monoclinic La-Sc-Pt compound La2Sc3Pt4 (#14) was studied in DFT-r2SCAN, where its plasma frequency equals 2.03 eV, its rms Fermi velocity equals 2.07 ×10⁵ m/s, its resistivity times mean free path equals 26.9 ×10⁻¹⁶ Ω m², its lowest plasma frequency equals 1.55 eV, its highest plasma frequency equals 2.65 eV and its resistivity times mean free path along best axis equals 16.5 ×10⁻¹⁶ Ω m².